Computed values

Experiment gives Fe2BaO4 (Cmc21) a Néel temperature of 880 K (orthorhombic). Fe2BaO4 (Cmc21, #36) (transition: Néel) was studied in HSE06 fit to orders, Monte Carlo, where its Néel temperature from HSE06 energy mapping equals 684 K.